Calculated properties

formula, space group, method, result
NaZnBi, P4/nmm, r2SCAN+rVV10, integrated solar absorptance A_sol of an optically flat surface 57 %; negative of the ratio of the real to the imaginary part of the permittivity at 250 nm 0.74; intermediate principal plasma energy normalized to the largest 1
SrPd2Ga2, I4/mmm, r²SCAN, integrated solar absorptance A_sol of an optically flat surface 29 %; negative of the ratio of the real to the imaginary part of the permittivity at 800 nm 1.05; reflectance at 800 nm 74 %; light transmittance τv of a layer of thickness 10 nm under daylight illumination 46 %; difference in %R between polarizations (λ = 800 nm) 11 points
AlTi3N2, P63/mmc, r²SCAN, integrated solar absorptance A_sol of an optically flat surface 41 %; light transmittance τv of a layer of thickness 200 nm under daylight illumination 0.0 %; intermediate principal plasma energy normalized to the largest 1
tetragonal CoLuC, P42/mmc, r²SCAN, integrated solar absorptance A_sol of an optically flat surface 52 %; negative of the ratio of the real to the imaginary part of the permittivity at 633 nm 0.00; reflectance at 633 nm 51 %; light transmittance τv of a layer of thickness 10 nm under daylight illumination 29 %
CrB-type nickel monoboride, -, r²SCAN, integrated solar absorptance A_sol of an optically flat surface 45 %; negative of the ratio of the real to the imaginary part of the permittivity at 633 nm 0.00; reflectance at 633 nm 50 %; light transmittance τv of a layer of thickness 10 nm under daylight illumination 23 %
hexagonal InTi2B2, P-6m2, r2SCAN+rVV10, integrated solar absorptance A_sol of an optically flat surface 48 %; negative of the ratio of the real to the imaginary part of the permittivity at 633 nm 0.00; reflectance at 633 nm 49 %; difference in %R between polarizations (λ = 633 nm) 1 points
orthorhombic VYB4, Cmmm, r²SCAN, integrated solar absorptance A_sol of an optically flat surface 51 %; negative of the ratio of the real to the imaginary part of the permittivity at 633 nm 0.00; reflectance at 633 nm 47 %; light transmittance τv of a layer of thickness 10 nm under daylight illumination 27 %
hexagonal Cu3BaNa2P3, P-6m2, r2SCAN+rVV10, integrated solar absorptance A_sol of an optically flat surface 54 %; negative of the ratio of the real to the imaginary part of the permittivity at 633 nm 0.00; reflectance at 633 nm 39 %
rhombohedral Hf4CN3, R-3m, r²SCAN, integrated solar absorptance A_sol of an optically flat surface 20 %; negative of the ratio of the real to the imaginary part of the permittivity at 800 nm 5.90; reflectance at 800 nm 94 %; light transmittance τv of a layer of thickness 10 nm under daylight illumination 72 %; difference in %R between polarizations (λ = 800 nm) 4 points; intermediate principal plasma energy normalized to the largest 1
cubic GaInPt, F-43m, r²SCAN, integrated solar absorptance A_sol of an optically flat surface 24 %; negative of the ratio of the real to the imaginary part of the permittivity at 633 nm 2.15; reflectance at 633 nm 80 %; light transmittance τv of a layer of thickness 10 nm under daylight illumination 51 %; difference in %R between polarizations (λ = 633 nm) 0 points; imaginary part of the interband dielectric function averaged over 800–2500 nm 21.5
ThCr2B6, Immm, r²SCAN, integrated solar absorptance A_sol of an optically flat surface 41 %; negative of the ratio of the real to the imaginary part of the permittivity at 633 nm 0.13; reflectance at 633 nm 56 %; difference in %R between polarizations (λ = 633 nm) 18 points; intermediate principal plasma energy normalized to the largest 0.80
orthorhombic BiPbBaSb, Pmmm, r2SCAN+rVV10, integrated solar absorptance A_sol of an optically flat surface 26 %; negative of the ratio of the real to the imaginary part of the permittivity at 633 nm 0.93; reflectance at 633 nm 73 %; light transmittance τv of a layer of thickness 10 nm under daylight illumination 26 %; difference in %R between polarizations (λ = 633 nm) 5 points